According to r2SCAN+rVV10, BaCa3Te4 in P63/mmc (at 600 K) has a phononic part of the thermal conductivity for heat flow along the crystallographic a axis of 1.6 W/(m K), a lattice thermal conductivity along [010] of 1.6 W/(m K) and a lattice thermal conductivity along [001] of 1.7 W/(m K). At the HSE06 hybrid DFT level, orthorhombic Ga1 Ir2 Mn3 Pt10 in #25 (far configuration) (remark: doubtful: it includes the strain energy of another functional's geometry) shows an E(pair) − E(isolated defects) of 0.141 eV. At the DFT (PBEsol) level, orthorhombic Bi2 Cu2 O4 S1 Se1 Zr1 in #63 shows a formation energy from the elements of -1.47 eV atom⁻¹. At the HSE06 hybrid DFT level, trigonal Ga2 In5 N7 in #144 shows a calculated VBM–CBM gap of 1.01 eV. At the r2SCAN+rVV10 level, cubic Cl8 Mg1 Rb6 in #225 shows a main component V<sub>zz</sub> of the EFG tensor at Rb of 4.40 ×10²¹ V/m², a Rb quadrupolar asymmetry parameter η<sub>Q</sub> of 0.62, an absolute value of eQV_zz/h at the rubidium nucleus of 14.2 MHz, a highest zero-field quadrupole resonance frequency of the Rb nuclei of 7.53 MHz and a main component V<sub>zz</sub> of the EFG tensor at Mg of 0.00 ×10²¹ V/m². At the r2SCAN+rVV10 level, monoclinic Ba1 Bi1 Se3 in #12 shows a VB1–VB2 splitting of 0.26 eV. According to r2SCAN+rVV10 with HSE06 band edges, the Sb(01-12)/single-layer Sb<sub>2</sub>Te<sub>3</sub> junction (remark: this method failed a lab check: a barrier's change between two contacts, against spectra) has a Φ<sub>Bn</sub> of -0.159 eV and a Φ<sub>Bp</sub> of 0.893 eV. According to r2SCAN+rVV10, rhombohedral ordered Hg<sub>0.5</sub>Zn<sub>0.5</sub>Se<sub>0.5</sub>S<sub>0.5</sub> in #160 has a vibrational free energy at 50 K of 26 meV per atom, a vibrational free energy at 100 K of 19 meV per atom, a vibrational free energy at 298 K of -44 meV per atom, a vibrational free energy at 600 K of -200 meV per atom and a vibrational free energy at 1000 K of -466 meV per atom. At the r2SCAN+rVV10 level, monoclinic F4 Ge1 Mg1 in #5 shows a compression modulus of 28 GPa. According to r2SCAN-L, orthorhombic B3 In1 N3 P1 in #44 has a calculated VBM–CBM gap of 0.00 eV. According to r2SCAN+U, triclinic Ba3 Mo2 O18 P4 in #2 has a bandgap pressure coefficient α<sub>P</sub> of -13.9 meV/GPa, a calculated band gap volume deformation potential of 0.65 eV, a calculated slope of the minimum direct gap vs. ln(V/V<sub>0</sub>) of 0.59 eV, a d ln M/d ln V of 0.07 and an incompressibility K of 46.8 GPa. According to r2SCAN+rVV10, P3121 Te(10-10) on F-43m TiCoSb(100) has a work per unit area to separate the interface into two free surfaces of 1.64 J m⁻², a shortest film–substrate distance of 2.42 Å and a potential step due to the interface dipole of 0.51 eV. According to r2SCAN+rVV10, tetragonal Al1 Ga1 Mg1 S4 in #82 has a lattice thermal conductivity along the most conductive direction at 300 K (BTE, r2SCAN) of 13.42 W/(m K). At the r2SCAN meta-GGA level, trigonal Au6 In1 La2 in #164 shows a calculated VBM–CBM gap of 0.00 eV. At the r2SCAN meta-GGA level, orthorhombic Ca2 Pd2 Si1 in #71 shows an atomic volume of 20.7 Å^3/atom. According to r2SCAN meta-GGA, tetragonal Fe2 Ir1 Ti1 in #123 has a mean net atomic charge of Ti from Bader analysis of 1.45 e, a mean net atomic charge of Fe from Bader analysis of 0.08 e and a mean net atomic charge of Ir from Bader analysis of -1.60 e. According to r2SCAN meta-GGA, tetragonal Pb1 Pd5 Sb1 in #123 has a formation energy from the elements of -0.37 eV atom⁻¹. According to r2SCAN+rVV10 with HSE06 band edges, a Te vacancy (V<sub>Te</sub>) in monoclinic La1 Sb3 Te6 in #11 (2e (0.13, 0.25, 0.48), under optimal growth conditions for forming this defect) (remark: further charges may be stable) has a formation energy with the Fermi level at midgap of 1.32 eV. At the r2SCAN meta-GGA level, tetragonal Ag1 F3 Fr1 in #140 shows an atomic volume of 18.6 Å^3/atom. At the PBEsol+DMFT level, Al substituting for Cr (Al<sub>Cr</sub>) in monoclinic Cr1 N3 Nb1 W1 in #8 (sublattice concentration 1/4) shows a maximum long-time d-shell magnetic moment in the paramagnetic phase of 2.571 μB and a max. d-shell μ<sub>inst</sub> of 2.916 μB. At the r2SCAN+D3(BJ) level, SrBaNBr in R-3m shows a hole effective mass (harmonic mean over directions) of 3.251 m_e. According to r2SCAN+rVV10, cubic ordered BaHf<sub>0.5</sub>Zr<sub>0.5</sub>S<sub>3</sub> in #225 has a calculated smallest direct band-gap energy E<sub>g</sub>,dir of 0.86 eV and a calculated E<sub>g</sub> (with SOC) of 0.80 eV. According to r2SCAN meta-GGA, NaGdF4 in I41/amd has a magnetic moment on the gadolinium atom of 6.88 μB. At the r2SCAN meta-GGA level, C substituting for N in Zr2TiMo3N6 in P312 (1 in 18) (remark: doubtful: the cells may differ in a second way, such as a distortion that only some of them made, so their differences needn't come from the stated change) shows a unit-cell edge length a of 5.124 Å, a unit-cell parameter c of 5.696 Å, a ⟨d⟩ from the doped site to its 6 NNs of 2.204 Å and a relative change in volume per atom of 1.036 %. According to r2SCAN meta-GGA, trigonal Cd3 Hg3 Se5 Te1 in #156 (ε<sub>biax</sub> = -1% in the (10-10) plane) has an atomic volume of 29.9 Å^3/atom. At the r2SCAN+rVV10 level, monoclinic K1 Sc1 Se4 Si1 in #11 shows a mean Bader basin volume V<sub>Bader</sub> of K of 21.9 Å^3, a mean Bader basin volume V<sub>Bader</sub> of Sc of 11.5 Å^3, a mean Bader basin volume V<sub>Bader</sub> of Si of 7.5 Å^3 and a mean Bader basin volume V<sub>Bader</sub> of Se of 35.5 Å^3. According to r2SCAN meta-GGA, tetragonal Au1 Ta1 Zn1 in #129 has an absolute value of eQV_zz/h at the zinc nucleus of 3.68 MHz and a highest zero-field quadrupole resonance frequency of the Zn nuclei of 1.10 MHz. According to r2SCAN+U, orthorhombic Gd2 O6 Pu1 in #71 has a main component V<sub>zz</sub> of the EFG tensor at Gd of 5.46 ×10²¹ V/m², a Gd quadrupolar asymmetry parameter η<sub>Q</sub> of 0.36, an absolute value of eQV_zz/h at the gadolinium nucleus of 168 MHz and a highest zero-field quadrupole resonance frequency of the Gd nuclei of 85.7 MHz. At the DFT-LDA level, C6H8O4 in P1 (+3.6% biaxial strain in the (010) plane, other dimensions held) shows a calculated VBM–CBM gap of 3.24 eV. At the r2SCAN+rVV10 level, Cmcm ScGe2(001) on F-43m GaN(110) (remark: this method failed a lab check: work of separation) shows a work per unit area to separate the interface into two free surfaces of 1.89 J m⁻². At the HISS+SOC level, a (10-10)-oriented surface of trigonal K1 Rh1 Se2 in #164 (16.5 Å thick film) shows a calculated VBM–CBM gap of 1.69 eV. According to HSE06 hybrid DFT, monoclinic Ge2 Mg1 O8 Sr3 in #15 has a calculated smallest direct band-gap energy E<sub>g</sub>,dir of 5.66 eV and a calculated E<sub>g</sub> (with SOC) of 5.66 eV.